DFT (r2SCAN) run on Sc₂MgO (scandium magnesium oxide) [R3̄m], Br interstitial finished: binding energy of a single interstitial Br atom = 0.19 eV, volume occupied by a single inserted Br atom = 18.1 Å3, net spin moment change of the simulation cell after inserting one bromine atom = 0.00 μB